{"formula": "Ag2SrNa2As2", "sg": "R-3m", "xc": "r2SCAN", "average volume of sodium atoms by Bader partitioning [Å³]": 9.8, "average volume of strontium atoms by Bader partitioning [Å³]": 19.7, "average volume of silver atoms by Bader partitioning [Å³]": 26.7, "average volume of arsenic atoms by Bader partitioning [Å³]": 34.0}
{"formula": "Co9WTa2", "sg": "R3m", "xc": "revTPSS", "remark": "doubtful: it includes the strain energy of another functional's geometry", "heat of formation [eV/atom]": -0.18}
{"formula": "tin(IV) sulfide (SnS2)", "sg": "R-3m", "case": "T = 600 K", "xc": "r2SCAN+rVV10", "κph [W/m·K]": 4.9, "isotopically pure κph [W/m·K]": 5.0, "lattice thermal conductivity κL for 100 nm grains [W/m·K]": 3.7, "lattice heat diffusivity [mm²/s]": 2.8, "constant-volume volumetric heat capacity ρc_v [MJ/(m³ K)]": 1.74, "heat-capacity-weighted anharmonic phonon linewidth as a percentage of frequency": 4.1}
{"formula": "Mg2Co3Cu", "sg": "R-3m", "xc": "r2SCAN", "hyperbolic window width [eV]": 0.00, "avg. Im ε_inter for λ from 800 to 2500 nm": 29}
{"formula": "PtBa2O4", "sg": "I41/acd", "xc": "r2SCAN", "Pugh's ductility index (B/G)": 3.52, "longitudinal wave velocity [km/s]": 4.46, "vt [km/s]": 2.02, "average acoustic velocity [km/s]": 2.28, "Debye temperature θD [K]": 271, "lower limit of lattice thermal conductivity [W/m·K]": 0.76}
{"formula": "MgBa2O3(041) surface", "sg": "C2/c", "xc": "r2SCAN", "surface energy σ [J/m²]": 0.73}
{"formula": "Co4PtAl5", "sg": "P4/mmm", "xc": "r2SCAN", "remark": "The state that began with all its spins parallel has moments of quite other sizes, and lies 15 meV per spin above this order in r2SCAN, which is far less than in the model. So its spins don't follow the model, and none of these values can be relied on", "Curie–Weiss temperature [K]": 100}
{"formula": "TaZrC2(01-18) surface", "sg": "R-3m", "xc": "r2SCAN", "surface energy σ [J/m²]": 1.64}
{"formula": "amorphous Al2HfO5", "case": "In replacing Al", "xc": "HSE06", "remark": "this method missed its lab check; a learned potential made the glass", "σ[ε_vert(-1→0) − E_VBM] over sites [eV]": 0.46, "σ[ε_vert(-1→-2) − E_VBM] over sites [eV]": 0.47, "σ[ε_vert(-2→-1) − E_VBM] over sites [eV]": 0.39}
{"formula": "CsUO5SeCl", "sg": "P21/c", "xc": "r2SCAN + SOC", "energy separation of the spin-split valence bands [meV]": 0.00, "α (VB spin splitting) [eV Å]": 0.00, "conduction-band spin splitting Δc [meV]": 0.00, "conduction-band spin-splitting coefficient α [eV Å]": 0.00}
{"formula": "Cs2SbSnH", "sg": "P-1", "case": "neutral Sb self-interstitial, calculated in a cell of 30 atoms", "xc": "DSH", "calculated ε(lowest unoccupied) − ε(highest occupied) [eV]": 0.780, "net spin magnetisation per cell [μB]": 1, "maximum atom-resolved spin moment [μB]": 0.205}
{"formula": "Y2IrO6", "sg": "P21/c", "case": "at 300 K", "xc": "r2SCAN", "phononic part of the thermal conductivity for heat flow along the crystallographic a axis [W/m·K]": 4.0, "b-axis lattice thermal conductivity [W/m·K]": 4.8, "LTC along the c-axis [W/m·K]": 2.6}